Calculated properties

- Zn₂NBr in #156: PBE+D3(BJ) unit-cell volume (4 atoms) 70.57 Å³
- RuTe₂ (ruthenium ditelluride) in #205: r2SCAN unit-cell volume 267.1 Å³, number of atoms in the cell 12, volume per atom 22.25 Å³
- AlSbO₄ (aluminum antimonate) in #65: r2SCAN unit-cell volume (12 atoms) 122.4 Å³, volume per atom 10.20 Å³
- hexagonal Mn3Sn in P63/mmc: HSEsol unit-cell volume 141.2 Å³, number of formula units Z 2
- BiSbSe₂Te in #8: LDA unit-cell volume 566.6 Å³, number of atoms in the cell 20
- NbIn₇ in #229: MACE-MPA-0 (machine-learned potential) unit-cell volume (16 atoms) 389.9 Å³
- RbIn in #129: r2SCAN+rVV10 unit-cell volume (4 atoms) 181.0 Å³
- stannite-type copper zinc germanium sulfide: r2SCAN unit-cell volume 296.6 Å³, number of atoms in the cell 16
- CsPrS₂ in #166: MACE-MPA-0 (machine-learned potential) unit-cell volume (hexagonal axes) 387.6 Å³, number of formula units Z 3, volume per atom 32.30 Å³
- baddeleyite-type NbNO in #14: MS1 unit-cell volume 129.1 Å³, number of formula units Z 4
- Ti2PdNiSi4 in Pm: PBEsol unit-cell volume 113.0 Å³, number of formula units Z 1
- LaRh₃In₂ in #191: r2SCAN unit-cell volume 120.2 Å³, number of formula units Z 1, volume per atom 20.03 Å³
- PbMgSSe in #6: rev-vdW-DF2 unit-cell volume 198.3 Å³, number of atoms in the cell 8, volume per atom 24.79 Å³
- HfTaGe in #139: r2SCAN unit-cell volume 218.6 Å³, number of formula units Z 4
- Nb₂C (diniobium carbide) in #227: r2SCAN unit-cell volume (Z = 16) 680.2 Å³
- ZnCd₃Te₄ in #25: r2SCAN unit-cell volume 267.8 Å³, number of formula units Z 1
- HfZr₅Si₃ in #38: r2SCAN unit-cell volume 353.8 Å³, number of atoms in the cell 18, volume per atom 19.66 Å³
- Ge2SiC in P3m1: GFN1-xTB (tight binding) unit-cell volume (Z = 1) 72.65 Å³
- HfWSnS₆ in #8: rev-vdW-DF2 unit-cell volume (18 atoms) 385.4 Å³
- KNa₅Be₈O₁₁ in #2: r2SCAN unit-cell volume (50 atoms) 527.0 Å³
- ZnYSn2 in P4/mmm: LDA unit-cell volume 86.77 Å³, number of formula units Z 1, volume per atom 21.69 Å³
- Sn₄O in #221: PBEsol unit-cell volume (5 atoms) 113.6 Å³
- AgZr₃C₂ in #194: r2SCAN unit-cell volume (Z = 2) 192.5 Å³
- Zr₄Ag₃AuZn₈ in #44: HSE06 unit-cell volume (32 atoms) 554.3 Å³, volume per atom 17.32 Å³